formula; space group; theory; result
trigonal Sc₂TiN₃; P3̄m1; GGA-PBEsol; "cell volume 62.45 Å³; number of atoms in the cell 6"
hexagonal RbBaAs; P6₃/mmc; GGA-PBEsol; "cell volume (6 atoms) 200.3 Å³; volume per atom 33.39 Å³"